Computed values

Task: estimate the r²SCAN result for La2Ir2Ag (Immm).
Answer: wavelength of the reflectance dip 580 nm and reflectance R(λ$_{dip}$) 45 %

Task: estimate the mBEEF result for CaAuAs (I4$_{1}$md).
Answer: formation energy per atom -0.98 eV/atom

Q: What does r2SCAN+U give for NiAlF$_{5}$ (Immm)?
A: The pressure derivative of the band gap is 10.5 meV/GPa, the calculated band gap volume deformation potential is -1.24 eV, the calculated direct band gap deformation potential ∂E$_{g}$,dir/∂ln V is -1.31 eV, the d ln μ/d ln V of the magnetic moment μ is 0.02 and the B is 119 GPa.

Task: estimate the r²SCAN result for Fe$_{2}$CuAl$_{2}$ (R$\bar{3}$m).
Answer: elastic stiffness constant C$_{11}$ 280 GPa, elastic stiffness constant C$_{12}$ 99.6 GPa, elastic stiffness constant C$_{13}$ 64.1 GPa, elastic stiffness constant C$_{33}$ 282 GPa, elastic stiffness constant C$_{44}$ 60.5 GPa and elastic stiffness constant C$_{14}$ -54.6 GPa

Task: estimate the PBEsol result for the (110) facet of ScWC (Imma).
Answer: E$_{surf}$ 1.99 J m⁻²

Task: estimate the r²SCAN result for CaNb6Sn6 (P6/mmm).
Answer: formation energy per atom -0.28 eV/atom

Task: estimate the r2SCAN+rVV10 result for Th$_{3}$B$_{2}$C$_{3}$ (Cmmm).
Answer: density 9.98 g/cm³, cohesive energy 7.38 eV/atom and density of states at the Fermi level 0.326 per eV per atom
When Th3B2C3 (P2/m) is measured, the density is 9.94 g/cm³ (from unit cell).

Q: What does PBEsol give for LaYCuZn (F$\bar{4}$3m)?
A: The K$_{0}$ is 63 GPa.

Task: estimate the r²SCAN result for Y3IrPd2Al3 (P-62m).
Answer: principal EFG component V$_{zz}$ at the Y site 3.55 ×10²¹ V/m², Y quadrupolar asymmetry parameter η$_{Q}$ 0.21, principal EFG component V$_{zz}$ at the Pd site 11.1 ×10²¹ V/m², Pd quadrupolar asymmetry parameter η$_{Q}$ 0.00, magnitude of the Pd quadrupole coupling constant 177 MHz and highest ν$_{NQR}$(Pd) 53.2 MHz

Task: estimate the PBEsol result for the (100) facet of CaPdAlSi$_{2}$ (I$\bar{4}$m2) (8.1 Å thick film).
Answer: work function 4.06 eV

Task: estimate the r2SCAN+rVV10 result for Tl$_{2}$PtI$_{4}$Br$_{2}$ (C2/m).
Answer: principal EFG component V$_{zz}$ at the Br site 54.1 ×10²¹ V/m², Br quadrupolar asymmetry parameter η$_{Q}$ 0.06, magnitude of the Br quadrupole coupling constant 404 MHz and highest ν$_{NQR}$(Br) 202 MHz

Q: What does mBEEF give for Zr$_{4}$NiPd (I422)?
A: The density of states within about 0.2 eV of the Fermi energy is 1.050 states/eV per atom.

Task: estimate the r²SCAN result for Sc$_{8}$GeTe$_{4}$Se$_{3}$ (R$\bar{3}$m).
Answer: G 45.6 GPa, elastic modulus (E) 114 GPa, Poisson's coefficient ν 0.25, density 5.33 g/cm³, B 75.1 GPa and A$_{U}$ 0.74

Q: What does r²SCAN give for RuGa$_{2}$ (Fddd)?
A: The mean atoms-in-molecules (AIM) charge on Ru is -0.65 e and the mean atoms-in-molecules (AIM) charge on Ga is 0.32 e.

Q: What does r²SCAN give for A15 Nb$_{3}$Ir (remark: without LO-TO splitting)?
A: The highest-frequency Γ mode without LO–TO splitting is 301 1/cm.

Q: What does r²SCAN give for Y2Pt6CuB (R-3m)?
A: The B quadrupolar asymmetry parameter η$_{Q}$ is 0.00, the magnitude of the B quadrupole coupling constant is 0.370 MHz and the highest ν$_{NQR}$(B) is 0.185 MHz.